| crystal | space group | method | cell volume (Z = 2) [Å³] |
|---|---|---|---|
| Sc6Rh5 | Immm | r2SCAN | 392.5 |